DFT results

Ba3In2P4 (space group C2/c), Sn on In's site
functional: r2SCAN+rVV10 with HSE06 band edges
(1-/2-) defect level above the top of the valence band: 1.48 eV
(1-/2-) defect level below the bottom of the conduction band: 0.34 eV

CoGaRhO4 (space group P4_122), 300 K
functional: r2SCAN+U
frequency ω at which the normalized cumulative κL reaches 50%: 64 cm-1
frequency ω at which the normalized cumulative κL reaches 90%: 124 cm-1

sinoite (disilicon dinitride oxide), P–C complex (P_Si–C_N)
functional: r²SCAN
binding energy (positive if bound) for (C_N–P_Si)^{1+} formed from C_N^{0} + P_Si^{1+}: 0.48 eV
binding energy (positive if bound) for (C_N–P_Si)^{0} formed from C_N^{1-} + P_Si^{1+}: 1.72 eV
binding energy (positive if bound) for (C_N–P_Si)^{2-} formed from C_N^{1-} + P_Si^{1-}: -0.24 eV

Ca2MgReN4 (space group Pmn2_1)
functional: HSE06
magnitude of the largest Re magnetic moment within atomic spheres: 0.31 μB

SrIrO3 (space group Cmcm)
functional: r²SCAN
orbital-resolved DOS at EF for Sr 4d (eV⁻¹ per Sr atom): 0.015
orbital-resolved DOS at EF for Ir 5d (eV⁻¹ per Ir atom): 0.80
orbital-resolved DOS at EF for O 2p (eV⁻¹ per O atom): 0.17

PdPt5Fe2 (space group I4/mmm)
functional: HSE06
remark: not the ground state
formation energy from the elements: -0.5 eV atom⁻¹

SnTa2O6 (space group C2/c), vacancy on the O sublattice (V_O), crystallographic site 8f, atomic coordinates (0.07, 0.08, 0.59)
functional: r2SCAN with HSE06 band edges
remark: further charges may be stable
zero-phonon line for hole capture in charge state +1: 1.76 eV
structural relaxation energy after a defect of charge +1 captures a hole: 1.06 eV
mean phonon energy Eph for capture of a hole by the +1 charge state: 33 meV
classical hole capture barrier from the configuration coordinate diagram (initial charge +1): 0.11 eV
emission peak energy for radiative hole capture in charge state +1: 0.70 eV
300 K emission peak width (FWHM) for capture of a VBM hole by the +1 charge state: 0.59 eV

ordered Al0.5In0.25Ga0.25N (space group Amm2)
functional: r²SCAN
remark: without LO-TO splitting
highest Γ-point phonon frequency: 736 cm-1

V2O5 (vanadia) (space group P4/n), temperature: 300
functional: Boltzmann equation in r2SCAN+rVV10
average lattice thermal conductivity at 300 K from the Boltzmann transport equation with r2SCAN: 4.63 W/m·K
smallest principal value of the lattice thermal conductivity tensor at 300 K from the Boltzmann transport equation with r²SCAN: 2.28 W/m·K
r2SCAN Boltzmann-transport lattice thermal conductivity anisotropy (highest/lowest direction) at 300 K: 2.54
mean phonon Γ/ω at 300 K (r2SCAN BTE): 3.10 %
proportion of κL due to wave-like phonon tunnelling at 300 K (Boltzmann equation, r2SCAN): 11.00 %
measured: V2O5 (Pmmn): thermal conductivity 4.4 W/(m K) (298 K)

SrSbS2I (space group P21/m)
functional: r2SCAN with spin–orbit coupling
r2SCAN+SOC band gap: 1.97 eV

Sc2Hf2C3 (space group C2/m)
functional: r²SCAN
DOS at EF with SOC: 0.44 per eV per atom
cohesive energy with SOC: 6.96 eV atom⁻¹

Sr2GdCu2RuO8 (RuGd-1212) (space group P4/mmm)
functional: r²SCAN
elastic stiffness C11: 324 GPa
elastic stiffness C12: 129 GPa
elastic stiffness C13: 77.8 GPa
elastic stiffness C33: 193 GPa
elastic stiffness C44: 51.5 GPa
elastic stiffness C66: 102 GPa

TiCo6Ge6 (space group P6/mmm)
functional: r²SCAN
logarithmic volume derivative of the magnetic moment: 2.14
modulus of hydrostatic compression: 188 GPa

ordered K0.5Na0.5W0.75Mo0.25O3 (space group Amm2)
functional: r2SCAN+U
magnetic moment: 0.1 μB/atom

C14H19NO5S (space group P2_1)
functional: r2SCAN+rVV10
effective mass of electrons: 11.00 m0

Hf4ZnIn2 (space group Cmmm)
functional: r²SCAN
Vzz(Zn): -1.00 ×10²¹ V/m²
zinc electric field gradient (EFG) asymmetry parameter: 0.40
magnitude of CQ(Zn): 2.94 MHz
Zn NQR frequency ν_NQR (highest line): 0.857 MHz
Vzz(In): -5.27 ×10²¹ V/m²
indium electric field gradient (EFG) asymmetry parameter: 0.82